Calculated properties

(HfO2)0.91(SiO2)0.09 glass / r²SCAN+rVV10 (remark: a learned potential made the glass) / dielectric constant (electronic part): 4.19 / static dielectric constant ε_0: 19.0
Hf0.53Zr0.47O1.634N0.244 glass / r²SCAN+rVV10 (remark: a learned potential made the glass) / dielectric constant (electronic part): 5.02 / static dielectric constant ε_0: 24.7
(TiO2)0.936(La2O3)0.064 glass / r²SCAN+rVV10 (remark: a learned potential made the glass) / dielectric constant (electronic part): 5.37 / static dielectric constant ε_0: 31.6
amorphous Zr36La26Nb23Y15 oxide / r²SCAN+rVV10 (remark: a learned potential made the glass) / dielectric constant (electronic part): 4.48 / static dielectric constant ε_0: 23.1
Ge22Se13S65 glass (at.%) / r²SCAN+rVV10 (remark: a learned potential made the glass) / dielectric constant (electronic part): 4.68 / static dielectric constant ε_0: 5.86
Ag20Ge19Si11S50 glass (at.%) / r²SCAN+rVV10 (remark: a learned potential made the glass) / dielectric constant (electronic part): 7.91 / static dielectric constant ε_0: 15.4
a-SiO₂-CaO-Al₂O₃ (molar ratio 63.2:31.6:5.3) / r²SCAN+rVV10 (remark: a learned potential made the glass) / dielectric constant (electronic part): 2.50 / static dielectric constant ε_0: 6.79
(In2O3)0.258(SiO2)0.302(SnO2)0.289(MgO)0.151 glass / r²SCAN+rVV10 (remark: a learned potential made the glass) / dielectric constant (electronic part): 3.57 / static dielectric constant ε_0: 13.2
amorphous Si74Li20Ca6 oxide / r²SCAN+rVV10 (remark: a learned potential made the glass) / dielectric constant (electronic part): 2.27 / static dielectric constant ε_0: 5.28
amorphous Hf60Al16Zr16La8 oxide / r²SCAN+rVV10 (remark: a learned potential made the glass) / dielectric constant (electronic part): 4.22 / static dielectric constant ε_0: 19.8
(La2O3)0.6(HfO2)0.4 glass / r²SCAN+rVV10 (remark: a learned potential made the glass) / dielectric constant (electronic part): 4.29 / static dielectric constant ε_0: 25.8